DFT results

Ge1 Pd1 Ti1 (No. 62), at 20 gigapascals
functional: GGA-PBEsol
density of states within about 0.4 eV of the Fermi level: 0.393 states/eV per atom

spinel tin nitride
functional: r²SCAN shifted to the HSE06 gap
refractive index at long wavelengths: 2.54
electronic permittivity: 6.44
refractive index at 589 nm: 2.75
onset of direct absorption at 1 per μm: 2.26 eV
computed onset above band gap: 0.62 eV
onset of direct absorption at 10 per μm: 3.25 eV

Ac1 Cs3 Se6 U2 (No. 12)
functional: r²SCAN+rVV10
field gradient Vzz (Ac): 14.0 ×10²¹ V/m²
field gradient's asymmetry (Ac): 0.02

Pm-3m TmIn3(100) on Fd-3m Ge(100)
functional: r²SCAN+rVV10 with HSE06 band edges
remark: this method failed a lab check: a barrier's change between two metals on one substrate; 4f levels left out
electron barrier: 0.600 eV
hole barrier: 0.0706 eV

amorphous La2O3, interstitial Ti, mean over sites
functional: HSE06
remark: this method failed its lab check; a learned potential made the glass
transition level above valence band (+4/+3): 3.38 eV
transition level below conduction band (+4/+3): 1.40 eV
transition level above valence band (+3/+2): 3.66 eV
transition level below conduction band (+3/+2): 1.12 eV
transition level above valence band (+2/+1): 4.06 eV
transition level below conduction band (+2/+1): 0.71 eV

Cd7 Mg1 S8 (No. 156)
functional: r²SCAN
hole mass (harmonic mean over directions): 0.479 m_e

Cu1 V9 (No. 65)
functional: r²SCAN
plasma frequency: 5.75 eV
rms Fermi velocity: 3.59 ×10⁵ m/s
resistivity times mean free path: 5.86 ×10⁻¹⁶ Ω m²
lowest plasma frequency: 3.80 eV
highest plasma frequency: 6.93 eV
resistivity times mean free path along best axis: 4.01 ×10⁻¹⁶ Ω m²

LaRh2Al5 (Immm)
functional: r²SCAN
interband ε2 (0.5 eV): 52
interband ε2 (0.75 eV): 40
interband ε2 (1 eV): 37
interband ε2 (1.25 eV): 29
interband ε2 (1.5 eV): 20
interband ε2 (2 eV): 15

Mg4 Pb1 Se1 Te4 (No. 139)
functional: HISS+SOC
computed band gap: 1.06 eV

Nb4 S8 Sc1 (No. 194)
functional: r²SCAN
mean Bader basin volume (Sc): 10.3 Å³
mean Bader basin volume (Nb): 13.2 Å³
mean Bader basin volume (S): 23.6 Å³

As1 K1 (No. 19)
functional: r²SCAN
refractive indices for light polarised (along a): 3.021
refractive indices for light polarised (along b): 2.293
refractive indices for light polarised (along c): 2.277

HgSO4 (Pmn21)
functional: r²SCAN
field gradient Vzz (S): -1.15 ×10²¹ V/m²
quadrupole coupling size (S): 1.94 MHz
highest NQR line (S): 0.970 MHz

La3 Mg3 Ru2 (No. 123)
functional: r²SCAN
volume: 25.0 Å³/atom

C2H6CoO6 (No. 14)
functional: r²SCAN+U+rVV10
electron density of states mass: 22 m_e
effective density of conduction states at 300 K: 2.6e+21 per cm³
distance to the next conduction band of its spin: 0.28 eV
hole mass: 36 m_e
hole density of states mass: 14 m_e
effective density of valence states at 300 K: 1.4e+21 per cm³

C16H20CuMo6N6O22 (P-1)
functional: r²SCAN+rVV10
energy above hull: 165 meV/atom
cohesive energy: 5.11 eV/atom
density: 2.94 g/cm³

Ga2O3 (gallium oxide), diffusion of gallium-site zinc via gallium vacancies, β-phase, charge state -4
functional: HSE06
remark: The guest and the vacancy have formal charges of one sign, so they may repel, and be kept together only by the definition; this method missed its lab check
migration barrier (along [0 0 1]): 2.14 eV

Ca1 Nb2 S6 (No. 2)
functional: r²SCAN
density: 3.25 g/cm³
energy above competing phases: 67 meV/atom
cohesive energy: 4.94 eV/atom
states at Fermi level: 0.22 per eV per atom

MnPdP (P-62m)
functional: r²SCAN
field gradient Vzz (Mn): 3.11 ×10²¹ V/m²
field gradient's asymmetry (Mn): 0.26
quadrupole coupling size (Mn): 24.8 MHz
highest NQR line (Mn): 7.35 MHz

Ca1 Mg1 P2 Se6 (No. 146), n-type conduction
functional: HSE06 + SOC
Seebeck coefficient at 300 K (doping 1e+18 per cm³): -590 μV/K
Seebeck coefficient at 300 K (doping 1e+19 per cm³): -392 μV/K
Seebeck coefficient at 300 K (doping 1e+20 per cm³): -198 μV/K
Seebeck coefficient at 300 K (doping 1e+21 per cm³): -39 μV/K

NbMn4P5 (P-6m2)
functional: r²SCAN
net magnetic moment: 0.00 μB/atom

Rh1 S1 Se2 Th4 (No. 10)
functional: r²SCAN+rVV10
computed band gap with spin-orbit coupling: 0.00 eV

Pb5Zr3Ti2O15 (Cm)
functional: HSE06
computed least direct gap: 3.88 eV
computed band gap with spin-orbit coupling: 3.64 eV
density: 7.92 g/cm³
energy above competing phases: 42 meV/atom

CaLaSi4 (I-4m2)
functional: r²SCAN
wavelength (dip in reflectance): 440 nm
reflectance (dip in reflectance): 46 %

Sr2MgAlIn2 (Cm), +1.5% uniaxial strain along [010]
functional: MS-PBEl
computed band gap: 0.00 eV

La3As2Se (P-3m1)
functional: r²SCAN+rVV10
resistivity times mean free path along worst axis: 33.0 ×10⁻¹⁶ Ω m²

Ga3VO7 (R3m)
functional: r²SCAN
highest polar longitudinal frequency: 1042 cm-1

InAsO4 (indium arsenate) (No. 63)
functional: r²SCAN
elastic constant (C44): 58.7 GPa
elastic constant (C55): 57.9 GPa
elastic constant (C66): 32.8 GPa

As3 Na1 Pd4 (No. 44)
functional: r²SCAN
plasma frequency: 4.01 eV
rms Fermi velocity: 5.07 ×10⁵ m/s
resistivity times mean free path: 16.3 ×10⁻¹⁶ Ω m²
lowest plasma frequency: 3.37 eV
highest plasma frequency: 4.59 eV
resistivity times mean free path along best axis: 12.6 ×10⁻¹⁶ Ω m²

Co1 Fe6(110) slab (No. 139), slab thickness = 7.9 Å
functional: MACE-MPA-0 (machine-learned potential)
surface energy: 2.44 J/m2

Ga2 Nb2 Zr1 (No. 127)
functional: r²SCAN
nearest neighbours (Ga–Ga): 2.48 Å
nearest neighbours (Nb–Ga): 2.68 Å
nearest neighbours (Zr–Ga): 2.81 Å

Ge1 Se1 Sn4 Te4 (No. 160)
functional: r²SCAN+rVV10
formation energy: -0.25 eV/atom

Rb2RhCl4F2 (C2/m)
functional: HSE06
computed least direct gap: 1.84 eV